Simulation summary

## orthorhombic AlB$_3$N$_4$ (space group Imm2)
GFN1-xTB (tight binding) results
remark: doubtful: it relaxed to a cell whose proportions differ from the given one's by over 8%
cell volume V: 184.8 Å³
number of atoms in the cell: 16
volume per atom: 11.55 Å³

## tetragonal ordered HfSn$_{0.5}$Si$_{0.5}$O$_4$ (space group I$\bar{4}$m2)
MACE-MPA-0 (machine-learned potential) results
cell volume V: 294.6 Å³
number of atoms in the cell: 24

## hexagonal Ti$_4$N$_2$PAs (space group P$\bar{6}$m2)
MACE-MPA-0 (machine-learned potential) results
cell volume V (8 atoms): 100.2 Å³

## trigonal CaMg$_5$N$_4$ (space group P$\bar{3}$m1)
r2SCAN results
cell volume V: 122.4 Å³
number of formula units Z: 1

## monoclinic In$_3$Al$_2$N$_3$P$_2$ (space group Cm)
r²SCAN+D3(BJ)-ATM results
cell volume V: 331.1 Å³
number of formula units Z: 2

## rock salt yttrium phosphide
LDA results
cell volume V: 171.7 Å³
number of formula units Z: 4

## monoclinic CuMgGaSe$_3$ (space group Cc)
rev-vdW-DF2 results
cell volume V (Z = 4): 568.6 Å³

## ZnTaNbN4 (space group Imma)
WC results
cell volume V: 329.5 Å³
number of atoms in the cell: 28
volume per atom: 11.77 Å³

## monoclinic Pb$_2$(IO$_3$)F$_3$ (space group C2/m)
r²SCAN+rVV10 results
cell volume V (36 atoms): 625.7 Å³

## tetragonal GST124 (space group I$\bar{4}$m2)
PBE results
cell volume V: 450.4 Å³
number of atoms in the cell: 14

## orthorhombic lead titanate (space group Pbam)
HSE06 results
cell volume V (20 atoms): 244.8 Å³

## orthorhombic Ca$_2$PdN$_2$ (space group Immm)
HSEsol results
cell volume V (10 atoms): 141.1 Å³

## tetragonal La$_2$ZnTi$_3$O$_{10}$ (space group I$\bar{4}$m2)
PET-OMat-S (machine-learned potential) results
cell volume V: 404.7 Å³
number of formula units Z: 2

## monoclinic KNa$_3$Au$_2$P$_2$ (space group Pm)
r2SCAN results
cell volume V: 185.7 Å³
number of formula units Z: 1

## hexagonal Ti$_2$NbB$_6$ (space group P6/mmm)
r2SCAN results
cell volume V (9 atoms): 78.84 Å³

## orthorhombic V$_3$C (space group Pmmn)
r2SCAN results
cell volume V (Z = 2): 92.43 Å³

## orthorhombic Ca$_3$Pd$_2$As$_3$ (space group Cmcm)
r2SCAN results
cell volume V: 697.6 Å³
number of formula units Z: 4

## pyrochlore bismuth iridate
PBEsol results
cell volume V: 1099 Å³
number of atoms in the cell: 88
volume per atom: 12.49 Å³

## Na2(NH3)H2 (space group Cm)
r²SCAN+rVV10 results
cell volume V: 189.4 Å³
number of formula units Z: 2
volume per atom: 11.84 Å³

## monoclinic barium titanate (space group P2$_1$/m)
r2SCAN results
cell volume V: 177.9 Å³
number of formula units Z: 2

## WPt3 (space group I4/mmm)
r2SCAN results
cell volume V: 121.5 Å³
number of formula units Z: 2

## LiPdO2 (space group C2/m)
r2SCAN results
cell volume V (8 atoms): 79.52 Å³

## cubic LiHoPd$_6$O$_8$ (space group Pm$\bar{3}$)
r²SCAN+rVV10 results
cell volume V (Z = 1): 186.6 Å³

## orthorhombic Hf$_2$ZrC$_3$ (space group Cmcm)
SevenNet-l3i5 (machine-learned potential) results
cell volume V (24 atoms): 306.7 Å³

## rhombohedral AgGeP (space group R3m)
r2SCAN results
cell volume V (hexagonal axes): 175.1 Å³
number of atoms in the cell: 9

## monoclinic InGeO (space group P2/m)
r2SCAN results
cell volume V (12 atoms): 229.4 Å³

## hexagonal Zr$_2$GaC (space group P6$_3$/mmc)
r2SCAN results
cell volume V: 136.2 Å³
number of formula units Z: 2
volume per atom: 17.02 Å³

## tetragonal CsSnI$_2$Cl (space group P4/mmm)
r2SCAN results
cell volume V (5 atoms): 217.2 Å³

## Cd2Mg2SeTe3 (space group R3m)
PET-OMAD-S (machine-learned potential) results
cell volume V (hexagonal axes): 768.6 Å³
number of formula units Z: 3
volume per atom: 32.03 Å³

## tetragonal ordered ZnSe$_{0.8}$Te$_{0.2}$ (space group I$\bar{4}$m2)
Stillinger-Weber (force field) results
cell volume V (20 atoms): 479.7 Å³

## cubic Ti$_2$MnFe (space group Fm$\bar{3}$m)
r2SCAN results
cell volume V (16 atoms): 225.3 Å³
volume per atom: 14.08 Å³

## tetragonal lead nickel vanadate (space group I4$_1$cd)
r²SCAN+U results
cell volume V (104 atoms): 1263 Å³